Simulation summary

Ag2MgGeO4 (I-4, #82) was studied in DFT (r2SCAN), where its electron density of states mass equals 0.31 m_e, its effective density of conduction states at 300 K equals 4.4e+18 per cm³, its distance to the next conduction band equals 4.72 eV, its hole mass equals 3.4 m_e, its hole density of states mass equals 12 m_e and its effective density of valence states at 300 K equals 9.8e+20 per cm³.
Within r2SCAN+U, NiCoO3 (P-1) is found to have an electron density of states mass of 8.7 m_e, an effective density of conduction states at 300 K of 6.4e+20 per cm³, a distance to the next conduction band of its spin of 0.05 eV, a hole mass of 3.0 m_e, a hole density of states mass of 7.0 m_e and an effective density of valence states at 300 K of 4.7e+20 per cm³.
Sr3BN3 (P4/mmm, #123) was studied in DFT (r2SCAN), where its electron density of states mass equals 0.36 m_e, its effective density of conduction states at 300 K equals 5.3e+18 per cm³, its distance to the next conduction band equals 0.43 eV, its hole mass equals 0.83 m_e, its hole density of states mass equals 2.6 m_e and its effective density of valence states at 300 K equals 1.1e+20 per cm³.
Within r2SCAN+rVV10, C10H8CuN2O6PV (P-1) is found to have an electron density of states mass of 20 m_e, an effective density of conduction states at 300 K of 2.3e+21 per cm³, a distance to the next conduction band of its spin of 0.42 eV, a hole density of states mass of 18 m_e, an effective density of valence states at 300 K of 1.9e+21 per cm³ and a distance to the next valence band of its spin of 0.26 eV.
Within DFT (r2SCAN), TlPaNpO6 (Imma, #74) is found to have an electron density of states mass of 11 m_e, an effective density of conduction states at 300 K of 9.2e+20 per cm³, a distance to the next conduction band of its spin of 0.00 eV, a hole density of states mass of 32 m_e, an effective density of valence states at 300 K of 4.6e+21 per cm³ and a distance to the next valence band of its spin of 0.00 eV.
Within r2SCAN+U, ZnNi2WO6 (R3, #146) is found to have an electron density of states mass of 8.3 m_e, an effective density of conduction states at 300 K of 6e+20 per cm³, a distance to the next conduction band of its spin of 0.11 eV, a hole mass of 3.8 m_e, a hole density of states mass of 8.1 m_e and an effective density of valence states at 300 K of 5.8e+20 per cm³.
Within DFT (r2SCAN), delafossite AuAlO2 (R-3m, #166) is found to have an electron density of states mass of 0.73 m_e, an effective density of conduction states at 300 K of 1.6e+19 per cm³, a distance to the next conduction band of 4.23 eV, a hole mass of 0.55 m_e, a hole density of states mass of 2.8 m_e and an effective density of valence states at 300 K of 1.2e+20 per cm³.
Within r2SCAN+rVV10, C18H32N4O4 (P-1) is found to have an electron density of states mass of 11 m_e, an effective density of conduction states at 300 K of 9.4e+20 per cm³, a distance to the next conduction band of 0.10 eV, a hole mass of 11 m_e, a hole density of states mass of 14 m_e and an effective density of valence states at 300 K of 1.3e+21 per cm³.